Computed values

| Crystal | Space group | Case | Method | Remark | Result |
|---|---|---|---|---|---|
| CuFePb | P4/nmm | - | SCAN+rVV10 | - | net magnetization 0.89 μB/atom |
| O8Sr2Te3 | C2/c | electrons in the conduction band | HSE06 with spin–orbit coupling | - | maximum power factor per unit relaxation time (PF/τ) at 300 K 12 ×10¹⁰ W/(m K² s) |
| ScAlO3(100) covered by Nb(110) | - | - | r²SCAN+rVV10 with HSE06 band edges | this method failed a lab check: a barrier's change between two metals on one substrate | Φ_Bn 1.91 eV; Φ_Bp 4.62 eV |
| La5Mo2O12 | P1 | - | r²SCAN+U | - | formation energy from the elements -3.28 eV per atom |